At the MACE-MPA-0+D3(BJ) (machine-learned potential) level, LiH2N (Fddd) shows a unit cell volume of 515.2 Å³, a number of atoms in the cell of 64 and a volume per atom of 8.050 Å³. At the r2SCAN-L level, Mg3Zn3Se5Te (P3m1) shows a unit cell volume of 304.8 Å³ and a number of formula units Z of 1. At the DFT-PBE level, Na2Au (I4/mcm) shows a unit cell volume of 308.3 Å³, a number of atoms in the cell of 12 and a volume per atom of 25.69 Å³. According to DFT (r2SCAN), Ta4CrRu3 (P4/mmm) has a unit cell volume of 123.4 Å³ and a number of atoms in the cell of 8. According to MACE-MPA-0 (machine-learned potential), MgCd3SeTe3 (Pm) has a unit cell volume of 275.7 Å³ and a number of atoms in the cell of 8. At the DFT (r2SCAN) level, FeSi4P4 (P1) shows a unit cell volume of 143.2 Å³ and a number of atoms in the cell of 9. According to DFT (r2SCAN), NaLi(NO3)2 (R-3) has a unit cell volume (hexagonal axes) of 321.3 Å³, a number of formula units Z of 3 and a volume per atom of 10.71 Å³. According to DFT (r2SCAN), Sc3PuS6 (P21/m) has a unit cell volume of 412.6 Å³, a number of atoms in the cell of 20 and a volume per atom of 20.63 Å³. At the DFT-PBE level, U2Pt3Si (P63/mmc) shows a unit cell volume (Z = 2) of 215.8 Å³ and a volume per atom of 17.98 Å³. At the DFT-PBEsol level, NaFePb2O6 (R3) (remark: doubtful) shows a unit cell volume (hexagonal axes, 30 atoms) of 375.7 Å³. At the revPBE+D3(BJ) level, BaCd (Pm-3m) shows a unit cell volume of 73.00 Å³ and a number of formula units Z of 1. At the r2SCAN+rVV10 level, Na2AcPuSe4 (P2/m) shows a unit cell volume of 225.8 Å³ and a number of formula units Z of 1. According to rev-vdW-DF2, Zr2PtS6 (P-3m1) has a unit cell volume of 189.4 Å³ and a number of atoms in the cell of 9. At the r2SCAN+rVV10 level, DyZrSb (I4/mmm) shows a unit cell volume (12 atoms) of 299.6 Å³ and a volume per atom of 24.97 Å³. At the PBE+D3(BJ) level, beryllium difluoride (BeF2) (Ibam) shows a unit cell volume of 137.9 Å³, a number of atoms in the cell of 12 and a volume per atom of 11.49 Å³. According to MS1, LaB4C4 (P-6m2) has a unit cell volume of 117.2 Å³, a number of atoms in the cell of 9 and a volume per atom of 13.03 Å³.